Calculated properties

PBEsol predicts that ordered Sn0.5Si0.5P in I-42d has a cell volume (16 atoms) of 330.8 Å³.
PET-OMat-S (machine-learned potential) predicts that ordered SnS0.75Te0.25 in C2/m has a cell volume of 428.7 Å³ and a number of atoms in the cell of 16.
PBE gives SnSiO4 in C2 a cell volume of 442.0 Å³ and a number of formula units Z of 4.
r2SCAN gives CeRh2 in Fd-3m a cell volume of 432.0 Å³, a number of atoms in the cell of 24 and a volume per atom of 18.00 Å³.
r2SCAN gives LiOsSi in P4/nmm a cell volume of 103.3 Å³ and a number of formula units Z of 2.
PBEsol gives CaCuSb in F-43m a cell volume (12 atoms) of 266.1 Å³.
EAM (force field) predicts that Ni in I4/mmm has a cell volume of 21.80 Å³, a number of atoms in the cell of 2 and a volume per atom of 10.90 Å³.
r2SCAN+rVV10 gives MnNH·NH3 in P21/c a cell volume of 248.4 Å³ and a number of formula units Z of 4.
PBEsol predicts that ordered Sc0.75Al0.25N in Cmmm has a cell volume (16 atoms) of 168.7 Å³.
MS-B86bl predicts that Ti2IrSi2 in P4/mbm has a cell volume (10 atoms) of 146.3 Å³.
r2SCAN+rVV10 gives HgSnSeTe in R3m a cell volume (hexagonal axes, 12 atoms) of 323.2 Å³.
r2SCAN predicts that Pd3Ag2Au4 in C2/m has a cell volume of 297.2 Å³ and a number of atoms in the cell of 18.
PBEsol gives BaCuP in P63/mmc a cell volume (Z = 2) of 134.7 Å³.
r2SCAN+rVV10 gives LiCuIn2Se4 in I-4 a cell volume of 398.6 Å³, a number of formula units Z of 2 and a volume per atom of 24.91 Å³.
r2SCAN+D3(BJ) predicts that TiPt4S3Se7 in P3m1 has a cell volume of 309.1 Å³ and a number of atoms in the cell of 15.
r2SCAN predicts that Ti4GaC2 in R-3m has a cell volume (hexagonal axes) of 619.9 Å³ and a number of atoms in the cell of 42.
r2SCAN predicts that AlGa3S2Te4 in P1 has a cell volume of 293.6 Å³, a number of formula units Z of 1 and a volume per atom of 29.36 Å³.
PET-OMat-S (machine-learned potential) gives SnO2 in C2/m a cell volume of 263.7 Å³, a number of formula units Z of 6 and a volume per atom of 14.65 Å³.
r2SCAN+rVV10 gives AcZn2PN4 in I-42m a cell volume of 197.9 Å³ and a number of atoms in the cell of 16.
WC predicts that Cu2NiSnS4 in Fmm2 has a cell volume of 599.4 Å³ and a number of atoms in the cell of 32.
PBEsol gives IrCo2Ni2 in C2/m a cell volume (Z = 2) of 112.5 Å³.
PBEsol predicts that AgIn3As2S2 in P-4m2 has a cell volume (8 atoms) of 207.3 Å³ and a volume per atom of 25.92 Å³.
r2SCAN+rVV10 gives HgGeTeO6 in P312 a cell volume of 110.1 Å³, a number of atoms in the cell of 9 and a volume per atom of 12.23 Å³.
r2SCAN predicts that RhPd2Zn3 in P4/mmm has a cell volume of 82.02 Å³ and a number of atoms in the cell of 6.